DFT results

Compound & Symmetry & Theory & Result \\
\hline
HfPd5 & Cmmm, #65 & r2SCAN+rVV10 & unit-cell volume 184.3 Å³; number of formula units Z 2 \\
MgZn3O4 & P3m1 & PET-OMAD-S (machine-learned potential) & cell volume 94.70 Å³; number of formula units Z 1 \\
CoPdGe & Pnma, #62 & r2SCAN & conventional cell volume 160.3 Å³; number of formula units Z 4 \\
LiCaScF6 & P3, #143 & HSE06 & unit cell volume 96.24 Å³; number of atoms in the cell 9 \\
CaMgSi (calcium magnesium silicide) & Pnma, #62 & r2SCAN & conventional cell volume 273.6 Å³; number of atoms in the cell 12 \\
MnPt5Sb & P4/mmm & r2SCAN & unit cell volume 118.0 Å³; number of formula units Z 1 \\
TiSiC2 & P3m1, #156 & PBEsol & volume of the conventional unit cell 46.11 Å³; number of formula units Z 1 \\
SrIrCuZn & R3m, #160 & HSE06 & conventional cell volume (hexagonal axes, 12 atoms) 257.5 Å³; volume per atom 21.46 Å³ \\
Tl2Sb2Te & R-3m, #166 & r2SCAN+rVV10 & unit cell volume (hexagonal axes, 15 atoms) 491.8 Å³ \\
LiMgIn2 & F-43m & PBEsol & cell volume 350.7 Å³; number of atoms in the cell 16 \\
PtTiSi2 & Pmn21 & AM05 & volume of the conventional unit cell (Z = 2) 120.5 Å³ \\
HfNbSi2As2 & P4mm, #99 & MS1 & cell volume (6 atoms) 99.96 Å³ \\
MgNiH3 & Pm-3m & r2SCAN & unit-cell volume 36.22 Å³; number of atoms in the cell 5 \\
NiSi (nickel monosilicide) & Pmmn, #59 & r2SCAN & conventional cell volume (4 atoms) 45.26 Å³; volume per atom 11.31 Å³ \\
Ga3AlP2Bi2 & R3m, #160 & PBEsol & unit-cell volume (hexagonal axes) 615.6 Å³; number of formula units Z 3; volume per atom 25.65 Å³ \\
AgGe3Te4 & Pm & r2SCAN+rVV10 & cell volume (Z = 1) 205.8 Å³ \\